Calculated properties

* AgSnTe₂ (#166): r2SCAN+rVV10 principal EFG component Vzz at the Ag site 0.56 ×10²¹ V/m², quadrupole asymmetry parameter for silver 0.00, principal EFG component Vzz at the Sn site 0.14 ×10²¹ V/m², quadrupole asymmetry parameter for tin 0.00, principal EFG component Vzz at the Te site 0.78 ×10²¹ V/m², quadrupole asymmetry parameter for tellurium 0.00